| Crystal | Symmetry | Case | Functional | Remark | Result | measured |
|---|---|---|---|---|---|---|
| yttrium iridium silicide YIr5Si2 | #71 | - | r²SCAN | - | plasma frequency 4.54 eV; rms Fermi velocity 4.19 ×10⁵ m/s; resistivity times mean free path 10.8 ×10⁻¹⁶ Ω m²; lowest plasma frequency 3.82 eV; highest plasma frequency 4.91 eV; resistivity times mean free path along best axis 9.22 ×10⁻¹⁶ Ω m² | - |
| niobium(III) nitride | #109 | - | PBE0 | - | theoretical band gap 1.49 eV | NbN (δ, cubic, Fm-3m): band gap 0 eV (a metal, no gap) |
| Au8In2Sn | Immm | - | r²SCAN | - | states at Fermi level with spin-orbit coupling 0.29 per eV per atom | - |
| SnNiRhLaSb | #129 | - | HSE | doubtful: it includes the strain energy of another functional's geometry | energy of formation -0.93 eV per atom | - |
| (0001)-oriented barium cobalt arsenate surface | #148 | terminated by half a layer of Ba over O, from the bulk band edges | HSE | - | surface ionization energy 5.02 eV | - |
| lithium yttrium hydride LiYH4 | #88 | - | r²SCAN | - | net moment 0.00 μB per atom | - |
| La-Sc-Rh compound LaSc2Rh | #123 | - | r²SCAN | - | nearest neighbours (Sc–Rh) 2.79 Å; nearest neighbours (La–La) 3.29 Å | - |
| yttrium nickel aluminum silicide Y2NiAl4Si2 | #139 | (101)-oriented surface, film thickness 8.0 Å | r²SCAN | - | surface energy 1.44 J/m² | - |
| K3AgMgCl6 | R-3m | - | r²SCAN+rVV10 | - | volume 28.1 Å³ per atom | - |
| NaNiSO4F | #15 | - | r²SCAN+U | - | nearest neighbours (S–O) 1.48 Å; nearest neighbours (Ni–F) 1.92 Å; nearest neighbours (Na–F) 2.13 Å | - |
| Y8CAs4S3 | #166 | - | r²SCAN | - | interband ε2 (3 eV) 6.4; interband ε2 (5 eV) 8.1 | - |
| P63/mmc Ti2GaC(0001) on Fdd2 Ba3P4(010) | - | - | r²SCAN+rVV10 | - | shortest distance across 2.35 Å; interface dipole 2.00 eV | - |
| HfGeTe | P4/nmm | holes | r²SCAN with spin–orbit coupling | The undoped crystal's own electrons and holes change the coefficient by 10 μV/K or more up to 10²¹ per cm³ at 300 K, up to 10²¹ at 600 K and up to 10²¹ at 900 K, and the second set's often at heavier doping and lower temperature too. Those values, of which some even have their sign reversed, hang on the overlap, and on giving electrons and holes the same relaxation time. r2SCAN can close a real gap. HSE06 gives these bands no gap | Seebeck coefficient at 900 K (doping 1e+18 per cm³) -1 μV/K; Seebeck coefficient at 900 K (doping 1e+19 per cm³) -1 μV/K; Seebeck coefficient at 900 K (doping 1e+20 per cm³) -1 μV/K; Seebeck coefficient at 900 K (doping 1e+21 per cm³) 10 μV/K | - |
| scheelite neodymium orthoniobate | - | - | GGA-PBEsol | - | theoretical band gap 0.41 eV | - |
| Zr-Pd-Ga compound ZrPd9Ga2 | #123 | - | r²SCAN | - | bulk modulus 176 GPa | - |
| silver gallium aluminum selenide AgGa4AlSe8 | #111 | - | r²SCAN | - | mean electron mass 0.18 electron masses | - |
| Ba2ZnSn2 | C2/m | - | r²SCAN | - | states at Fermi level with spin-orbit coupling 0.05 per eV per atom | - |
| Cr-Rh-Ir compound CrRhIr | #107 | - | r²SCAN | - | states at the Fermi level per eV per atom of its element (Cr 3d) 0.58; states at the Fermi level per eV per atom of its element (Rh 4d) 0.86; states at the Fermi level per eV per atom of its element (Ir 5d) 0.86 | - |
| AgCuO2 | C2/m | - | r²SCAN | - | shear modulus 18 GPa; Young's modulus 49 GPa | - |
| cobalt tantalum sulfide Co2Ta9S6 | #189 | - | r²SCAN | - | elastic constant (C11) 198 GPa; elastic constant (C12) 100 GPa; elastic constant (C13) 104 GPa; elastic constant (C33) 238 GPa; elastic constant (C44) 74.2 GPa | - |
| Hf-Ta-Fe compound HfTa3Fe8 | #160 | - | r²SCAN | - | electrons per atom (filled shells, Hf 5d) 3.2; band centre from the Fermi level (filled shells, Hf 5d) -2.72 eV; electrons per atom (filled shells, Ta 5d) 4.1; band centre from the Fermi level (filled shells, Ta 5d) -2.62 eV; electrons per atom (filled shells, Fe 3d) 6.7; band centre from the Fermi level (filled shells, Fe 3d) -2.74 eV | - |
| NiZnGe | P4/nmm | - | HSE | - | density of states within about 0.2 eV of the Fermi level 0.388 states/eV per atom | - |
| Fddd TiSi2(001) on R-3c AlF3(0001) | - | - | r²SCAN+rVV10 with HSE06 band edges | this method failed a lab check: a barrier's change between two metals on one substrate | electron barrier 2.73 eV; hole barrier 8.02 eV | - |
| rubidium silver gold phosphide Rb4AgAuP2 | #12 | - | r²SCAN+rVV10 | - | electron density of states mass 0.42 m_e; effective density of conduction states at 300 K 6.8e+18 per cm³; distance to the next conduction band 0.54 eV; hole mass 2.6 m_e; hole density of states mass 2.3 m_e; effective density of valence states at 300 K 8.7e+19 per cm³ | - |
| silver manganese telluride AgMnTe2 | #72 | - | r²SCAN+rVV10 | - | states at Fermi level with spin-orbit coupling 0.30 per eV per atom | - |
| FeLa2SbO7 | #74 | - | r²SCAN+U | - | field gradient Vzz (Fe) -5.53 ×10²¹ V/m²; field gradient's asymmetry (Fe) 0.42; field gradient Vzz (Sb) 12.5 ×10²¹ V/m²; field gradient's asymmetry (Sb) 0.25; quadrupole coupling size (Sb) 164 MHz; highest NQR line (Sb) 48.6 MHz | - |
| (10-11)-oriented Na3BrCl2 surface | #164 | - | r²SCAN | - | surface energy 0.28 J/m² | - |
| barium palladium zirconium sulfide BaPdZrS3 | #11 | - | r²SCAN | - | elastic constant (C44) 36.4 GPa; elastic constant (C55) 22.7 GPa; elastic constant (C66) 47.2 GPa; elastic constant (C15) -14.6 GPa; elastic constant (C25) -5.6 GPa; elastic constant (C35) 6.3 GPa | - |
| ZrTi2H4 | Fd-3m | - | r²SCAN | - | permittivity at 633 nm (ε1) -14; permittivity at 633 nm (ε2) 20 | - |
| Ba-La compound Ba3La | #65 | - | HSE | - | energy of formation 0.13 eV per atom | - |
| RbNa2Mn3P4O14Cl | #15 | - | r²SCAN+U | - | mean Bader basin volume (Rb) 26.6 Å³; mean Bader basin volume (Na) 8.6 Å³; mean Bader basin volume (Mn) 10.8 Å³; mean Bader basin volume (P) 2.8 Å³; mean Bader basin volume (O) 15.7 Å³; mean Bader basin volume (Cl) 27.7 Å³ | - |
| Zr-Mn-Pd compound Zr3Mn2Pd | #123 | - | r²SCAN | - | unscreened plasma energy of free electrons 4.90 eV; least unscreened plasma energy over polarisations 4.65 eV; lowest plasmon 14.72 eV; plasmonic quality −ε1/ε2 at 633 nm 0.17; sunlight absorbed by an opaque piece 41 %; daylight through a 10 nm film 28 % | - |